## full-Heusler Co$_{2}$FeGe
r²SCAN+SOC results
orbital moment per Co atom (M ∥ a): 0.039 Bohr magnetons
orbital moment per Fe atom (M ∥ a): 0.039 Bohr magnetons

## Cr1 Ga1 O6 W1 (space group P4$_{2}$nm)
r²SCAN+SOC results
Cr orbital moment for magnetization along the c axis: -0.028 Bohr magnetons
orbital moment per Cr atom (M ∥ a): -0.031 Bohr magnetons

## Co1 Cu2 Sc8 (space group C2/m)
r²SCAN+SOC results
orbital magnetic moment of cobalt with spins along the b axis: 0.040 Bohr magnetons

## Prussian blue analogue CsMnCr(CN)$_{6}$
r²SCAN+SOC results
orbital moment per Mn atom (M ∥ a): -0.005 Bohr magnetons
orbital moment per Cr atom (M ∥ a): -0.014 Bohr magnetons

## Cl1 Eu2 H3 (space group P$\bar{3}$m1)
r²SCAN+SOC results
orbital moment per Eu atom (M ∥ a): -0.057 Bohr magnetons

## brownmillerite Sr$_{2}$MnGaO$_{5}$
r²SCAN+SOC results
orbital moment per Mn atom (M ∥ a): -0.023 Bohr magnetons

## La2CoPt (space group Amm2)
r²SCAN+SOC results
Co orbital moment for magnetization along the c axis: 0.073 Bohr magnetons
orbital moment per Co atom (M ∥ a): 0.072 Bohr magnetons

## Ni4 Pt1 Sc1 (space group F$\bar{4}$3m)
r²SCAN+SOC results
orbital moment per Sc atom (M ∥ a): -0.003 Bohr magnetons
orbital moment per Ni atom (M ∥ a): 0.025 Bohr magnetons
orbital moment per Pt atom (M ∥ a): 0.067 Bohr magnetons

## Co2 Hf1 Y1 Zn1 (space group Imm2)
r²SCAN+SOC results
Co orbital moment for magnetization along the c axis: 0.052 Bohr magnetons
orbital magnetic moment of hafnium with spins along the b axis: 0.000 Bohr magnetons
orbital magnetic moment of cobalt with spins along the b axis: 0.057 Bohr magnetons

## Br2 Cl2 Cr1 Cs2 (space group Cmce)
r²SCAN+SOC results
orbital magnetic moment of bromine with spins along the b axis: 0.002 Bohr magnetons
Br orbital moment for magnetization along the c axis: 0.002 Bohr magnetons

## Cr1 F6 Li2 Na1 (space group R3)
r²SCAN+SOC results
Cr orbital moment for magnetization along the c axis: -0.026 Bohr magnetons
orbital moment per Cr atom (M ∥ a): -0.026 Bohr magnetons

## Rh1 Sb1 V1 (space group F$\bar{4}$3m)
r²SCAN+SOC results
V orbital moment for magnetization along the c axis: -0.033 Bohr magnetons
orbital moment per V atom (M ∥ a): -0.027 Bohr magnetons